Computed values

orthorhombic zinc germanium nitride in #33, Cr replacing Zn (Cr_Zn), in equilibrium with the phases into which the crystal would decompose by r2SCAN with HSE06 band edges -> ΔEf(q = +3) with the Fermi energy at the VBM -1.28 eV, ΔEf(q = +2) with the Fermi energy at the VBM -1.57 eV, ΔEf(q = +1) with the Fermi energy at the VBM -0.30 eV, ΔEf(q = 0) with the Fermi energy at the VBM 2.10 eV, ΔEf(q = -1) with the Fermi energy at the VBM 5.74 eV
CaMg2N2 in P-3m1, interstitial N, in the growth that favours it most by r2SCAN with HSE06 band edges -> ΔEf(q = +3) with the Fermi energy at the VBM 1.88 eV, ΔEf(q = +2) with the Fermi energy at the VBM 1.66 eV, ΔEf(q = +1) with the Fermi energy at the VBM 1.81 eV, ΔEf(q = 0) with the Fermi energy at the VBM 3.25 eV, ΔEf(q = -1) with the Fermi energy at the VBM 5.12 eV, ΔEf(q = -2) with the Fermi energy at the VBM 8.94 eV
rhombohedral CaBi2HfO6 in #146, H interstitial (H_i), in the growth that favours it most by r2SCAN with HSE06 band edges -> ΔEf(q = +1) with the Fermi energy at the VBM -1.44 eV, ΔEf(q = 0) with the Fermi energy at the VBM 1.89 eV, ΔEf(q = -1) with the Fermi energy at the VBM 4.11 eV
hexagonal Sr3Ta6Si4O26 in #189, vacant Ta site (Va_Ta), in the growth that favours it most by r2SCAN with HSE06 band edges (remark: further charges may be stable) -> ΔEf(q = -3) with the Fermi energy at the VBM 14.34 eV, ΔEf(q = -4) with the Fermi energy at the VBM 16.95 eV, ΔEf(q = -5) with the Fermi energy at the VBM 18.71 eV
BeSnAsP in I212121, Sb on Sn's site, in the growth that favours it most by r2SCAN with HSE06 band edges (remark: further charges may be stable) -> ΔEf(q = +1) with the Fermi energy at the VBM 0.51 eV, ΔEf(q = 0) with the Fermi energy at the VBM 1.47 eV
LiBO2 in I-42d, B vacancy, in the growth that favours it most by r2SCAN with HSE06 band edges -> ΔEf(q = +3) with the Fermi energy at the VBM 1.12 eV, ΔEf(q = +2) with the Fermi energy at the VBM 1.94 eV, ΔEf(q = +1) with the Fermi energy at the VBM 3.48 eV, ΔEf(q = 0) with the Fermi energy at the VBM 5.52 eV, ΔEf(q = -1) with the Fermi energy at the VBM 8.00 eV, ΔEf(q = -2) with the Fermi energy at the VBM 10.01 eV
sphalerite zinc(II) selenide, Mo replacing Zn (Mo_Zn), in the growth that favours it most by r2SCAN with HSE06 band edges -> ΔEf(q = +3) with the Fermi energy at the VBM 0.83 eV, ΔEf(q = +2) with the Fermi energy at the VBM 0.35 eV, ΔEf(q = +1) with the Fermi energy at the VBM 1.26 eV, ΔEf(q = 0) with the Fermi energy at the VBM 3.19 eV, ΔEf(q = -1) with the Fermi energy at the VBM 5.99 eV
monoclinic Na3BP2 in #14, interstitial P (P_i), in the growth that favours it most by r2SCAN with HSE06 band edges -> ΔEf(q = +3) with the Fermi energy at the VBM 1.51 eV, ΔEf(q = +2) with the Fermi energy at the VBM 1.49 eV, ΔEf(q = +1) with the Fermi energy at the VBM 1.38 eV, ΔEf(q = 0) with the Fermi energy at the VBM 1.74 eV, ΔEf(q = -1) with the Fermi energy at the VBM 2.95 eV, ΔEf(q = -3) with the Fermi energy at the VBM 8.73 eV
tetragonal KBi4F13 in #82, Zr replacing Bi (Zr_Bi), in the growth that favours it most by r2SCAN with HSE06 band edges (remark: further charges may be stable) -> ΔEf(q = +1) with the Fermi energy at the VBM -3.41 eV
orthorhombic CsHoCdTe3 in #63, F replacing Te (F_Te), site 8f at 0 0.38 0.54, in the growth that favours it most by r2SCAN+rVV10 with HSE06 band edges (remark: further charges may be stable) -> ΔEf(q = +1) with the Fermi energy at the VBM 0.75 eV, ΔEf(q = 0) with the Fermi energy at the VBM 2.03 eV, ΔEf(q = -1) with the Fermi energy at the VBM 3.26 eV
argyrodite-type Ag7TaS6 in #7, vacant Ag site (Va_Ag), site 2a at 0.62 0.21 0.8, in the growth that favours it most by r2SCAN with HSE06 band edges -> ΔEf(q = 0) with the Fermi energy at the VBM 1.02 eV, ΔEf(q = -1) with the Fermi energy at the VBM 1.09 eV
monoclinic Mg5CdO6 in #12, Li replacing Mg (Li_Mg), site 4h at 0 0.17 0.5, in the growth that favours it most by r2SCAN with HSE06 band edges (remark: further charges may be stable) -> ΔEf(q = +1) with the Fermi energy at the VBM 1.83 eV, ΔEf(q = -1) with the Fermi energy at the VBM 1.81 eV